Simulation summary

formula  symmetry  case  method  remark  result
Ga2Al  C2/m  -  r²SCAN  -  elastic constant C11 96.0 GPa; elastic constant C12 49.3 GPa; elastic constant C13 56.2 GPa; elastic constant C22 101 GPa; elastic constant C23 59.5 GPa; elastic constant C33 119 GPa
Y0.6Ga0.4O1.5 in contact with MoTe2 monolayer  -  -  dielectric-dependent PBE0  a learned potential made the glass; this method failed its lab check  calculated band gap of the dielectric 5.482 eV
antiperovskite Sr3SnO  Pm-3m  -  HSE06+SOC  -  intrinsic charge-carrier density (ni, 300 K) 9.2e+17 per cm³; intrinsic charge-carrier density (ni, 600 K) 4.1e+18 per cm³; intrinsic charge-carrier density (ni, 900 K) 1.1e+19 per cm³
Sc5AsP4  I4/m  -  r²SCAN  -  number of 3d electrons per scandium atom in filled states 1.8; number of 4s electrons per arsenic atom in filled states 1.6; arsenic 4s band centre (filled states only, Fermi level at zero) -10.65 eV; number of 4p electrons per arsenic atom in filled states 4.0; arsenic 4p band centre (filled states only, Fermi level at zero) -2.51 eV; number of 3p electrons per phosphorus atom in filled states 4.1
Y6CrSi2S14  P1  -  r²SCAN  -  AFM–PM transition temperature TN 5.9 K; mean-field critical temperature 15 K; Curie–Weiss temperature -13 K; width of the magnon spectrum 2.0 meV; fastest spin-wave speed 1.5 km/s; smallest spin wave velocity 0.44 km/s
Mg2GaPN4  Pmn2_1  -  r2SCAN shifted to the HSE06 gap  -  long-wavelength refractive index 2.03; high-frequency dielectric constant 4.12; RI at 589 nm 2.07; birefringence Δn at long wavelengths 0.056; birefringence Δn at 589 nm 0.065; Abbe number Vd 37
Pca21 ZrO2(100) on I4/mmm Rb2CaH4(001)  -  -  r2SCAN+rVV10  -  ideal work of separation (W_sep) 0.530 J m⁻²; shortest interfacial contact distance 1.97 Å; interfacial dipole shift 2.55 eV
Ba5RhAg2  C2/c  -  r²SCAN  -  minimum Ba–Rh interatomic distance 3.03 Å; minimum Ba–Ag interatomic distance 3.34 Å
Li3P7  P2_12_12_1  substitutional Ge impurity at the P site, 4a site (0.03, 0.94, 0.57), most favorable growth conditions for the defect  r2SCAN with HSE06 band edges  further charges may be stable  formation energy with the Fermi level at midgap 0.55 eV
K2MnP2S7  P-1  -  HSE06  -  calculated electronic band gap 1.23 eV
AgAlO2  P6_3/mmc  under biaxial strain of -1.5% in the (11-20) plane  PBEsol  -  frequency of the lowest Γ-point optical mode (negative values denote imaginary frequencies) 40.31 1/cm; orientationally averaged electronic relative permittivity εr,∞ 6.013; n∞ (orientational average) 2.452
Ag8Li  P-3m1  -2.25% uniaxial strain along [0001], other dimensions held  PBEsol  -  N(E) within ~0.2 eV of EF 0.268 states/eV per atom; E_strain 4.597 meV per atom; longitudinal stress in uniaxial tension (+) or compression (−) -3.911 GPa
MoNi  Pmma  fixed MoPt cell  PBEsol  without LO-TO splitting  highest phonon wavenumber at q = 0 (without LO–TO splitting) 158 1/cm
GdOCl  P4/nmm  -  r²SCAN  -  √⟨u²⟩ per Cartesian component for Gd at 298 K 0.074 Å; √⟨u²⟩ per Cartesian component for O at 298 K 0.080 Å; √⟨u²⟩ per Cartesian component for Cl at 298 K 0.108 Å
rock-salt SnTe  -  uniaxial strain ∥ [111]: +0.5%  PET-OMat-S (machine-learned potential)  -  E_strain 0.080 meV per atom; longitudinal stress in uniaxial tension (+) or compression (−) 0.155 GPa
BNH2Br2  Cmc2_1  -  r2SCAN+SOC  -  bandgap (r2SCAN, SOC included) 5.29 eV